Calculated properties

When As2 Ra1 Th1 (R3̄m) is calculated with r2SCAN+rVV10 shifted to the HSE06 gap, the calculated absorption onset energy minus bandgap is 0.26 eV, the direct absorption onset at α = 10 μm⁻¹ is 1.21 eV, the direct absorption coefficient at 589 nm is 20 per μm and the ideal solar cell efficiency η (thickness L = 0.5 μm, direct absorption) is 19.8 %.
When Br4 O1 Ta1 Tl1 (C2) is calculated with r2SCAN+rVV10 shifted to the HSE06 gap, the calculated absorption onset energy minus bandgap is 0.44 eV, the direct absorption onset at α = 10 μm⁻¹ is 3.01 eV, the direct absorption coefficient at 589 nm is 0.00 per μm and the ideal solar cell efficiency η (thickness L = 0.5 μm, direct absorption) is 8.4 %.